Zn3O2(CO3) in Pmn2_1 by r2SCAN+rVV10 => total magnetic moment per formula unit 0.00 μB
Cs3VCO8 in Cm by GGA-PBE => net moment per formula unit 0.00 μB
KNbN2 in I-42d by GGA-PBE => magnetic moment 0.00 μB/formula unit
Na2YbCdSb2 in Pmc21 by r²SCAN => net moment per formula unit 0.00 μB
Bi2PdHfO6 in Pc by r2SCAN+rVV10 => net moment 0.00 μB per formula unit
pyrochlore La2Hf2O7 in Fd-3m by GGA-PBEsol => total spin moment 0.00 μB/formula unit
TmSb in Fm-3m by r2SCAN+rVV10 (remark: 4f moments left out) => total magnetic moment 0.00 μB per formula unit
Mn3FeF8 in P-4 by r²SCAN => net magnetic moment 0.00 μB/formula unit
AuCrTiMoO6 in P1 by r2SCAN+U => total spin moment per formula unit 0.00 μB
MnGeCl4 in C2/m by LDA (remark: other calculations of this phase find no net moment) => total spin moment 5.00 μB/formula unit
AcFeO6I in P312 by MGGAC (remark: other calculations of this phase find no net moment) => total magnetic moment per formula unit 4.00 μB
Zr4Ga2As3S3 in Cmm2 by GGA-PBE => magnetic moment 0.00 μB/formula unit
Sr2ZrRuO6 in P4/mmm by r²SCAN (remark: another spin order may be lower) => net moment 2.16 μB/formula unit
Fe3PtN in Pm-3m by r²SCAN => magnetic moment 8.76 μB/formula unit
ZrMnP in Pnma by r²SCAN (remark: the magnetic order is undecided) => net moment per formula unit 2.10 μB
Ti3TeCl7 in P3m1 by r2SCAN+U+rVV10 => magnetic moment 3.00 μB/formula unit
Ti2Si2O7 in C2/m by AM05 (remark: other calculations of this phase find no net moment) => total spin moment 1.67 μB per formula unit
Y5GaSi6O21 in C2 by PBE0 => total magnetic moment per formula unit 0.00 μB
Ag3V2SbO6 in C2/m by PBE+U => magnetic moment per formula unit 0.00 μB
Fe3Sn in Pm-3m by GGA-PBE => total magnetic moment per formula unit 6.98 μB
AuBO3 in C2/c by r2SCAN+rVV10 => total magnetic moment 0.00 μB per formula unit
Fe4Ni in Fmmm by r²SCAN => magnetic moment 11.43 μB per formula unit
2H ε-GaSe by r2SCAN+D4 => total magnetic moment 0.00 μB/formula unit
ZrCoCuZn in F-43m by GGA-PBEsol => total magnetic moment 0.37 μB/formula unit
Ta4V3B4C4 in Immm by GGA-PBEsol => total spin moment 0.00 μB/formula unit
VWO4 in Pbcn by r2SCAN+U => total spin moment per formula unit 3.0 μB
CoNi3Pt12 in P4/mmm by r²SCAN => total magnetic moment per formula unit 8.13 μB
Ag16Hg8Ge7TcO32 in P2 by r²SCAN (remark: the magnetic order is undecided) => magnetic moment 0.97 μB per formula unit
SrCo3Mn4O12 in Im-3 by PBE+U (remark: another spin order may be lower) => net moment 21.0 μB/formula unit
YFe4In in F-43m by r²SCAN => net magnetic moment per formula unit 9.94 μB
EuAgAs in P6_3/mmc by r²SCAN (remark: doubtful: the cell isn't fully relaxed) => magnetic moment 7.00 μB per formula unit
CoAlCrBSe6 in C2/m by r2SCAN+rVV10 => net moment 0.00 μB per formula unit